When Ba6RhIn2 in #14 is calculated with DFT (r2SCAN), the N(EF) is 0.46 per eV per atom.
When BaBiAs2 in #12 is calculated with r2SCAN+rVV10, the formation energy is -0.71 eV/atom.
When K5H4F in #166 is calculated with SevenNet-0 (machine-learned potential), the single-crystal elastic constant C44 is 11.23 GPa, the Poisson's ratio from the Hill-averaged bulk and shear moduli is 0.287, the polycrystalline longitudinal sound velocity is 4.649 km s⁻¹, the transverse elastic wave velocity in the polycrystal is 2.542 km s⁻¹ and the elastic Debye temperature θD is 299.9 K.
We ran HSE06+SOC on the InAsP (P content 56.25%)–In0.6875Ga0.3125As0.5P0.5 heterointerface on a (001) InP substrate and found that its electron barrier from the first layer into the second layer is 0.038 eV, its hole barrier from the first layer into the second layer is 0.011 eV, its calculated band gap of the first layer is 0.896 eV and its calculated band gap of the second layer is 0.945 eV.
We ran DFT (r2SCAN) on Nb4GeB2P in #187 and found that its intensity reflection coefficient at 450 nm is 45 %, its intensity reflection coefficient at 550 nm is 49 %, its intensity reflection coefficient at 633 nm is 54 % and its intensity reflection coefficient at 650 nm is 53 %.
When Y7C2Sb3 in #65 is calculated with DFT (r2SCAN), the volumetric mass density is 5.80 g/cm3.
We ran r2SCAN+U on Cu2FeAlO5 in #33 and found that its magnetic moment is 0.33 Bohr magnetons per atom.
We ran hybrid DFT (HSE06) on the (010) face of AgGa4Al3 in #12 (4.3 Å film) (remark: doubtful) and found that its average DOS within approximately ±0.2 eV of the Fermi level is 0.320 states/eV per atom.
We ran DFT (r2SCAN) on ScCu2Ga2 in #129 and found that its unscreened free-carrier plasma energy ħω_p is 5.97 eV, its minimum unscreened ħω_p over polarizations is 5.55 eV, its position of the lowest plasmon resonance is 14.29 eV, its plasmonic figure of merit −ε′/ε″ at 633 nm is 0.30, its solar absorptance of an opaque sample is 36 % and its visible light transmittance of a 10 nm film is 36 %.
We ran DFT (r2SCAN) on Sr2MgPt3Si4 in #115 and found that its bulk resistivity times mean free path along the axis where the product is largest is 26.3 ×10⁻¹⁶ Ω m².
We ran r2SCAN+SOC on TaVRhPt in #47 and found that its Pt orbital moment for magnetization along the b axis is 0.009 μB and its orbital moment per V atom (M ∥ c) is -0.022 μB.
When BaBe2(PO4)2 in #164 is calculated with DFT (r2SCAN), the formation energy is -2.92 eV/atom.